DFT results

PET-OMat-S (machine-learned potential) gives Dy4Ni4BiSb3 (space group P-43m) a longitudinal wave velocity of the polycrystalline aggregate of 4.256 km s⁻¹, a transverse sound velocity vt of the polycrystalline aggregate of 2.515 km s⁻¹ and a θD from the mean sound velocity of 297.8 K.
DFT (PBEsol) predicts that W2NbCN2 (space group Cm, monoclinic) has a longitudinal wave velocity of the polycrystalline aggregate of 7.311 km s⁻¹, a transverse sound velocity vt of the polycrystalline aggregate of 4.312 km s⁻¹ and a θD from the mean sound velocity of 653.7 K.
vdW-DF2 predicts that InMnTa2 (space group P4/mmm, tetragonal) has a longitudinal wave velocity of the polycrystalline aggregate of 4.115 km s⁻¹, a transverse sound velocity vt of the polycrystalline aggregate of 2.120 km s⁻¹ and a θD from the mean sound velocity of 267.6 K.
PET-MAD-S 1.6 (machine-learned potential) predicts that In3ScN4 (space group P-43m, cubic) has a longitudinal wave velocity of the polycrystalline aggregate of 5.828 km s⁻¹, a transverse sound velocity vt of the polycrystalline aggregate of 2.929 km s⁻¹ and a θD from the mean sound velocity of 392.9 K.
DFT (PBEsol) gives Rb2Na4Ag2S3O (space group Pm) (remark: doubtful: it relaxed to a cell whose proportions differ from the given one's by over 8%) a longitudinal wave velocity of the polycrystalline aggregate of 2.856 km s⁻¹, a transverse sound velocity vt of the polycrystalline aggregate of 1.382 km s⁻¹ and a θD from the mean sound velocity of 155.0 K.
PET-OMat-S (machine-learned potential) predicts that PdLaAs (space group F-43m, cubic) has a longitudinal wave velocity of the polycrystalline aggregate of 4.083 km s⁻¹, a transverse sound velocity vt of the polycrystalline aggregate of 1.909 km s⁻¹ and a θD from the mean sound velocity of 220.8 K.
PET-OMat-S (machine-learned potential) gives RuMo15 (space group Pm-3m, cubic) a longitudinal wave velocity of the polycrystalline aggregate of 6.178 km s⁻¹, a transverse sound velocity vt of the polycrystalline aggregate of 3.243 km s⁻¹ and a θD from the mean sound velocity of 431.4 K.
PET-OMat-S (machine-learned potential) predicts that BiIrTi6 (space group Pm-3, cubic) has a longitudinal wave velocity of the polycrystalline aggregate of 4.841 km s⁻¹, a transverse sound velocity vt of the polycrystalline aggregate of 2.365 km s⁻¹ and a θD from the mean sound velocity of 307.0 K.
DFT (PBEsol) predicts that Zn4SrBa (space group Imm2, orthorhombic) has a longitudinal wave velocity of the polycrystalline aggregate of 3.083 km s⁻¹, a transverse sound velocity vt of the polycrystalline aggregate of 1.498 km s⁻¹ and a θD from the mean sound velocity of 174.7 K.